Computed values

| formula | symmetry | system | method | remark | result |
|---|---|---|---|---|---|
| intermetallic YCo2Sn | I4/mmm, no. 139 | on the lattice of YRh2Sn | r2SCAN meta-GGA | - | minimum optical phonon frequency ω_min at the Γ point (imaginary modes negative) 86.95 1/cm |
| intermetallic Ti2Ag | I4/mmm, no. 139 | -1% uniaxial strain along [001] | r2SCAN meta-GGA | - | minimum optical phonon frequency ω_min at the Γ point (imaginary modes negative) 132.2 1/cm |
| neodymium palladium antimonide (Nd2Pd3Sb4) | P2_1/m, no. 11 | - | r²SCAN+rVV10 | - | E_f -0.91 eV per atom |
| FeGdGeO5 | Pbam, no. 55 | - | r²SCAN+U | - | E above hull 12 meV/atom; ρ 6.62 g/cc |
| copper iron sulfide (Cu5FeS4) | Pm, no. 6 | - | r2SCAN meta-GGA | - | EFG tensor eigenvalue V_zz for Fe -3.28 ×10²¹ V/m²; EFG asymmetry parameter η at the Fe site 0.15 |
| niobium iridium silicide (Nb2IrSi2) | C2/m, no. 12 | - | r2SCAN meta-GGA | - | DOS at the Fermi level 0.36 per eV per atom |
| AcLi2BSe3S | Cm, no. 8 | - | AK13 | - | mean high-frequency relative permittivity 5.218; zero-frequency electronic refractive index (directional average) 2.284 |
| intermetallic VAl10 | Fd-3m, no. 227 | - | r2SCAN meta-GGA | - | rms vibrational amplitude of vanadium along a single axis at T = 298 K 0.058 Å; rms vibrational amplitude of aluminum along a single axis at T = 298 K 0.092 Å |
| IrSn3Ge | C2/m | - | r2SCAN meta-GGA | - | average interband ε₂ between 800 and 2500 nm 37 |
| RbCaF3 (100) on AgSbF6 (100) | - | - | r²SCAN+rVV10 | - | work of separation (WoS) 0.80 J/m2; shortest film–substrate distance 2.38 Å; interfacial dipole shift -1.09 eV |
| FeH2Br5 | P2_1/m, no. 11 | - | r²SCAN+U+rVV10 shifted to the HSE06 gap | - | calculated absorption onset relative to the band gap 0.07 eV; photon energy at which the direct absorption coefficient reaches 10 μm⁻¹ 2.90 eV; direct-transition absorption coefficient α(589 nm) 0.00 per μm; theoretical maximum power conversion efficiency of a 0.5 μm thick solar cell from direct absorption 10.0 % |
| lithium technetium bromide (Li2TcBr6) | R-3, no. 148 | - | r²SCAN+rVV10 | - | mean atomic volume 25.2 A^3/atom |
| yttrium nickel germanide (Y2Ni3Ge) | P6_3/mmc, no. 194 | - | r2SCAN meta-GGA | - | mean atomic volume 15.9 A^3/atom |
| Cd3TeS2 | Fdd2, no. 43 | Te interstitial | HSE06 hybrid DFT | - | (+/2+) defect level above the top of the valence band 0.42 eV; (+/2+) defect level below the bottom of the conduction band 1.26 eV |
| europium gadolinium silver telluride (EuGdAgTe3) | P2_1/m, no. 11 | - | r²SCAN+rVV10 | - | total magnetic moment per atom 2.33 μ_B/atom |
| intermetallic BaIr2In9(0001) slab | P6/mmm, no. 191 | Ba (out of BaIr2In3) termination above 6 In | r2SCAN meta-GGA | - | work function Φ 2.39 eV |
| C17H12MnNO4 | P-1, no. 2 | - | r²SCAN+rVV10 | - | E above hull 246 meV/atom; E_coh 5.32 eV per atom; ρ 1.62 g/cc |
| In2Al3As5 | I-4m2 | - | DFT-LDA | - | mean atomic volume 24.3 A^3/atom |
| strontium copper oxide (SrCu2O2) | I4_1/amd, no. 141 | - | r2SCAN meta-GGA | - | minimum optical phonon frequency ω_min at the Γ point (imaginary modes negative) 56.81 1/cm; mean high-frequency relative permittivity 5.548; zero-frequency electronic refractive index (directional average) 2.356; signed birefringence (n_ε − n_ω) -0.068 |
| lithium silver palladium fluoride (LiAgPdF6) | P-31c, no. 163 | - | r2SCAN meta-GGA | - | electron effective mass m_n* (density of states) 14 m_e; effective density of states in the conduction band at 300 K 1.4e+21 cm^-3; E_CB2 − E_CB1 0.00 eV; hole effective mass 3.4 m_e; m_h* (DOS) 13 m_e; N_v at 300 K 1.2e+21 cm^-3 |
| mercury cadmium oxide (HgCdO2) | C2/m, no. 12 | vacant O site, in equilibrium with the phases into which the crystal would decompose | r²SCAN with HSE06 band edges | further charges may be stable; The perfect crystal gains by a distortion that a defect or a carrier set off in another calculation, so it is probably unstable at 0 K, and these numbers are for the undistorted form | defect formation enthalpy with the Fermi energy at midgap 0.81 eV |
| CuAu-I AlInAs2 | - | C substituting for As, in the growth that favours it most | r²SCAN+rVV10 with HSE06 band edges | - | defect formation enthalpy with the Fermi energy at midgap 1.72 eV |
| PbS (100) on Rb2HgO2 (001) | - | - | r²SCAN+rVV10 | - | work of separation (WoS) 0.440 J/m2; shortest film–substrate distance 3.09 Å; interfacial dipole shift 2.10 eV |
| intermetallic La2Sn | Pnma, no. 62 | - | r2SCAN meta-GGA | - | σ_abs/V for a small spherical nanoparticle in water at λ = 400–700 nm 16 μm²/μm³; σ_abs/V for a small spherical nanoparticle in water at λ = 700–1350 nm 5.2 μm²/μm³ |
| Ti2Rh | I4/mmm | (110) surface, ending in Ti2Rh over Ti2Rh | r2SCAN meta-GGA | - | work function Φ 4.23 eV |
| copper iron tin sulfide (Cu6FeSnS8) | F-43m, no. 216 | - | r2SCAN meta-GGA | - | total magnetic moment per atom 0.13 μ_B/atom |
| Mn2MgSi4O12 | C2, no. 5 | - | r²SCAN+U and HSE06 | - | stiffness matrix element C44 71.1 GPa; stiffness matrix element C55 70.5 GPa; stiffness matrix element C66 77.0 GPa; stiffness matrix element C15 13.1 GPa; stiffness matrix element C25 4.8 GPa; stiffness matrix element C35 -3.2 GPa |
| Zr4InGa | C2/m | - | PET-OMat-S (machine-learned potential) | - | mean atomic volume 21.6 A^3/atom |
| CsCr2Cl6 | P-31m | - | r²SCAN+U+rVV10 | - | opposite-spin valence band edge below the VBM 2.84 eV; E_CBM(opposite spin) − E_CBM 2.15 eV |
| PtLa4SeTeS | Imma, no. 74 | - | rMS-RPBEl | - | density of states within about 0.4 eV of the Fermi energy 0.680 states/eV per atom |
| barium silver bismuth sulfide (BaAgBiS3) | P2_1/m, no. 11 | at 300 K | r²SCAN+rVV10 | - | intragranular κ_lat along the a axis (grain size 100 nm) 0.60 W/m-K; lattice contribution to the thermal conductivity along b within one grain of size 100 nm 1.1 W/m-K; κ_L along c in a single 100 nm grain 0.66 W/m-K |
| bismuth indium oxide (BiInO4) | Cmmm, no. 65 | - | r²SCAN+rVV10 | - | daylight transmittance at a film thickness of 10 nm 75 %; plasmonic figure of merit −ε′/ε″ at 1550 nm 0.00; optical reflectivity at a wavelength of 1550 nm 20 %; difference in reflectivity between polarization directions at a wavelength of 1550 nm 4 points |